Simulation summary

r2SCAN gives copper(II) tantalate (space group #2) (temperature: 600 K) a median heat-carrier MFP of 16 nm, a median heat-carrier speed of 2.6 km s⁻¹ and a median phonon scattering time for heat-carrying modes of 6.0 ps.

r²SCAN+rVV10 gives Ba2Zn2Sb2O (space group P63/mmc) (at 600 K) a median heat-carrier MFP of 10 nm, a median heat-carrier speed of 1.9 km s⁻¹ and a median phonon scattering time for heat-carrying modes of 5.6 ps.

r²SCAN+rVV10 gives beta-gallium selenide (temperature: 600 K) a median heat-carrier MFP of 62 nm, a median heat-carrier speed of 2.2 km s⁻¹ and a median phonon scattering time for heat-carrying modes of 24 ps.

r²SCAN+rVV10 predicts that Nb₂PtSe₂S₄ (space group #12) (temperature: 600 K) has a median heat-carrier MFP of 29 nm, a median heat-carrier speed of 2.7 km s⁻¹ and a median phonon scattering time for heat-carrying modes of 11 ps.

r²SCAN+rVV10 gives Cu₂Al₂Te₃S (space group #5) (temperature: 300 K) a median heat-carrier MFP of 180 nm, a median heat-carrier speed of 2.2 km s⁻¹ and a median phonon scattering time for heat-carrying modes of 75 ps.

r2SCAN gives Sr2YSbO6 (space group P21/c) (at 600 K) a median heat-carrier MFP of 14 nm, a median heat-carrier speed of 3.1 km s⁻¹ and a median phonon scattering time for heat-carrying modes of 4.1 ps.

r2SCAN predicts that distrontium germanide (space group #225) (temperature: 600 K) has a median heat-carrier MFP of 11 nm, a median heat-carrier speed of 2.4 km s⁻¹ and a median phonon scattering time for heat-carrying modes of 4.4 ps.

r2SCAN gives BaCoOS (space group #63) (temperature: 300 K) a median heat-carrier MFP of 24 nm, a median heat-carrier speed of 2.3 km s⁻¹ and a median phonon scattering time for heat-carrying modes of 9.1 ps.

r2SCAN gives alpha-tellurium dioxide (temperature: 300 K) a median heat-carrier MFP of 17 nm, a median heat-carrier speed of 2.1 km s⁻¹ and a median phonon scattering time for heat-carrying modes of 8.5 ps.

r2SCAN predicts that Ca₃CrN₃ (space group #63) (temperature: 600 K) has a median heat-carrier MFP of 18 nm, a median heat-carrier speed of 3.7 km s⁻¹ and a median phonon scattering time for heat-carrying modes of 3.7 ps.

r2SCAN predicts that arsenopyrite-type RuSbTe (temperature: 600 K) has a median heat-carrier MFP of 41 nm, a median heat-carrier speed of 2.5 km s⁻¹ and a median phonon scattering time for heat-carrying modes of 15 ps.

r²SCAN+rVV10 gives Al2Se3 (space group Cc) (at 600 K) a median heat-carrier MFP of 42 nm, a median heat-carrier speed of 2.2 km s⁻¹ and a median phonon scattering time for heat-carrying modes of 16 ps.